CsAuI4 (C2/c)
functional: r2SCAN+rVV10
field gradient Vzz (Cs): 2.23 ×10²¹ V/m²
field gradient's asymmetry (Cs): 0.40
quadrupole coupling size (Cs): 0.185 MHz
highest NQR line (Cs): 0.039 MHz

Ba2Ag3In2 (Cmcm)
functional: DFT (r2SCAN)
mean Bader charge (Ba): 1.23 e
mean Bader charge (Ag): -0.70 e
mean Bader charge (In): -0.17 e